Calculated properties

| Compound | Space group | Theory | HSE06+SOC band gap [eV] | E_inv (HSE06, negative for inverted bands) [eV] | HSE06 topologically non-trivial gap [eV] |
|---|---|---|---|---|---|
| NaHgCdGaPo4 | I-4 | HSE06 with spin-orbit coupling | 0.07 | -0.56 | 0.07 |